orthorhombic La2YBiTe2 in Imm2, uniaxial ε_[001] = +2.4%, ε⊥ = 0
functional: DFT-PBEsol
D(E) averaged from about 0.2 eV below to about 0.2 eV above EF: 0.571 states/eV per atom
E(ε) − E(0): 5.473 meV atom⁻¹
stress along the uniaxial loading direction (positive for tension): 2.208 GPa

trigonal TiNbNi2Zn2 in P-3m1, pressurized to 20 GPa
functional: DFT-r2SCAN
remark: doubtful
D(E) averaged from about 0.2 eV below to about 0.2 eV above EF: 0.354 states/eV per atom

orthorhombic Co3Al2Ge in Cmmm
functional: rev-vdW-DF2
D(E) averaged from about 0.2 eV below to about 0.2 eV above EF: 0.460 states/eV per atom
spin polarization near the Fermi level: 44.68 %
largest single-site spin moment (m_max): 0.484 μB

hexagonal InGeP in P63mc, ε_biax = -4.5% in the (11-20) plane, all other strains zero
functional: DFT-HSE06
D(E) averaged from about 0.2 eV below to about 0.2 eV above EF: 0.321 states/eV per atom

tetragonal Pt2Si (diplatinum silicide) in I4/mmm
functional: MS-B86bl
D(E) averaged from about 0.2 eV below to about 0.2 eV above EF: 0.249 states/eV per atom
Fermi velocity averaged over the Fermi surface: 10.44 10⁵ m/s

LaCu2Ge2 in I4/mmm
functional: DFT-HSE06
D(E) averaged from about 0.2 eV below to about 0.2 eV above EF: 0.223 states/eV per atom

Zr2VB4 in Immm
functional: r²SCAN+rVV10
D(E) averaged from about 0.2 eV below to about 0.2 eV above EF: 0.410 states/eV per atom

trigonal HfSn2Te6 in P-3m1, ε_biax = +2% in the (0001) plane, all other strains zero
functional: r²SCAN+D3(BJ)
D(E) averaged from about 0.2 eV below to about 0.2 eV above EF: 0.256 states/eV per atom
E(ε) − E(0): 7.378 meV atom⁻¹
mean biaxial stress (tension positive): 1.765 GPa

rock-salt silicon carbide
functional: DFT (LDA)
D(E) averaged from about 0.2 eV below to about 0.2 eV above EF: 0.144 states/eV per atom
relative total energy (P63mc phase taken as zero): 675.8 meV atom⁻¹
Fermi velocity averaged over the Fermi surface: 4.733 10⁵ m/s

LaPd4In2, (101) thin film, ~9 Å thick, indexed on the ordered crystal's axes
functional: N12
D(E) averaged from about 0.2 eV below to about 0.2 eV above EF: 0.467 states/eV per atom

hexagonal K2Cu in P6/mmm
functional: DFT-r2SCAN
D(E) averaged from about 0.2 eV below to about 0.2 eV above EF: 0.393 states/eV per atom
Fermi velocity averaged over the Fermi surface: 6.408 10⁵ m/s
elastic modulus C11: 10.51 GPa
elastic modulus C12: 16.81 GPa
elastic modulus C13: 1.67 GPa
elastic modulus C33: 21.77 GPa

tetragonal Ir3CuAl4 in P4/mmm, at the lattice parameters of Co3CuAl4
functional: WC
D(E) averaged from about 0.2 eV below to about 0.2 eV above EF: 0.192 states/eV per atom

gamma-titanium aluminide
functional: BEEF-vdW
D(E) averaged from about 0.2 eV below to about 0.2 eV above EF: 0.933 states/eV per atom
Fermi velocity averaged over the Fermi surface: 3.562 10⁵ m/s

tetragonal ZrHf2Ru in P4mm
functional: DFT (LDA)
D(E) averaged from about 0.2 eV below to about 0.2 eV above EF: 0.975 states/eV per atom
Fermi velocity averaged over the Fermi surface: 3.814 10⁵ m/s

La3Pd, (100) thin film, slab thickness of about 7 Å
functional: DFT-HSE06
D(E) averaged from about 0.2 eV below to about 0.2 eV above EF: 0.982 states/eV per atom

tetragonal LaCr2P2 in I4/mmm, (101) surface, film 3.6 angstroms in thickness
functional: DFT-r2SCAN
D(E) averaged from about 0.2 eV below to about 0.2 eV above EF: 0.554 states/eV per atom
spin polarization near the Fermi level: 49.82 %
largest single-site spin moment (m_max): 3.545 μB

cubic InGe in Fd-3m
functional: DFT (LDA)
D(E) averaged from about 0.2 eV below to about 0.2 eV above EF: 0.511 states/eV per atom

trigonal CoIn4Cu5 in P3m1, at the lattice parameters of CoAg4Cu5
functional: DFT-PBEsol
D(E) averaged from about 0.2 eV below to about 0.2 eV above EF: 0.515 states/eV per atom
largest single-site spin moment (m_max): 1.182 μB

C49 titanium disilicide in Cmcm, biaxially strained by +1% in the (100) plane
functional: DFT-r2SCAN
D(E) averaged from about 0.2 eV below to about 0.2 eV above EF: 0.249 states/eV per atom
E(ε) − E(0): 2.350 meV atom⁻¹
mean biaxial stress (tension positive): 2.617 GPa

tetragonal Ti2ZrCo3 in P4/mmm
functional: PBEsol+SOC
D(E) averaged from about 0.2 eV below to about 0.2 eV above EF: 0.885 states/eV per atom

trigonal LiZrSe2 in P-3m1, (10-10) surface, film 9.6 angstroms in thickness
functional: DFT-HSE06
D(E) averaged from about 0.2 eV below to about 0.2 eV above EF: 0.224 states/eV per atom

MoFe2Al in Fm-3m
functional: DFT-PBEsol
remark: not the ground state
D(E) averaged from about 0.2 eV below to about 0.2 eV above EF: 0.928 states/eV per atom
Fermi velocity averaged over the Fermi surface: 1.866 10⁵ m/s
spin polarization near the Fermi level: 80.82 %
largest single-site spin moment (m_max): 0.449 μB

Hg2CuTi-type Ti2CoGa
functional: WC
D(E) averaged from about 0.2 eV below to about 0.2 eV above EF: 0.894 states/eV per atom
Fermi velocity averaged over the Fermi surface: 1.476 10⁵ m/s
spin polarization near the Fermi level: 98.74 %
largest single-site spin moment (m_max): 1.058 μB

CoPdNi2N in P4/mmm
functional: DFT-r2SCAN
D(E) averaged from about 0.2 eV below to about 0.2 eV above EF: 0.817 states/eV per atom
spin polarization near the Fermi level: -71.53 %
largest single-site spin moment (m_max): 1.899 μB

trigonal NiAgPd2Au2 in P3m1, at the lattice parameters of NiAgPd2In2
functional: PBEsol+SOC
D(E) averaged from about 0.2 eV below to about 0.2 eV above EF: 1.081 states/eV per atom
largest single-site spin moment (m_max): 0.407 μB
maximum absolute local orbital moment: 0.070 μB

CuAl5 in P-62m
functional: r²SCAN+rVV10
D(E) averaged from about 0.2 eV below to about 0.2 eV above EF: 0.372 states/eV per atom

Y2Ir2Co in Immm, at 15 GPa
functional: DFT-PBEsol
D(E) averaged from about 0.2 eV below to about 0.2 eV above EF: 0.979 states/eV per atom
spin polarization near the Fermi level: -44.20 %
largest single-site spin moment (m_max): 0.854 μB
mL (most magnetic element): 0.093 μB

SrPd2Zn in R-3m
functional: r²SCAN+SOC
D(E) averaged from about 0.2 eV below to about 0.2 eV above EF: 0.331 states/eV per atom
Fermi velocity averaged over the Fermi surface: 7.276 10⁵ m/s

cubic NbCo3 in Fm-3m, at the lattice parameters of NbCu3
functional: SCAN
D(E) averaged from about 0.2 eV below to about 0.2 eV above EF: 0.860 states/eV per atom
Fermi velocity averaged over the Fermi surface: 2.782 10⁵ m/s
spin polarization near the Fermi level: -23.92 %
largest single-site spin moment (m_max): 1.993 μB

orthorhombic Ti3Zn2Cd in Cmmm, at the lattice parameters of Ti3Zn2Ga
functional: DFT (LDA)
D(E) averaged from about 0.2 eV below to about 0.2 eV above EF: 1.172 states/eV per atom
largest single-site spin moment (m_max): 0.000 μB

hexagonal SrIn5 in P6/mmm, [11-20]–[0001] shear strain: +3.38%
functional: TPSS
D(E) averaged from about 0.2 eV below to about 0.2 eV above EF: 0.492 states/eV per atom

L21 MnCo2Al
functional: DFT-r2SCAN
D(E) averaged from about 0.2 eV below to about 0.2 eV above EF: 0.568 states/eV per atom
Fermi velocity averaged over the Fermi surface: 1.893 10⁵ m/s
spin polarization near the Fermi level: 30.94 %
largest single-site spin moment (m_max): 2.918 μB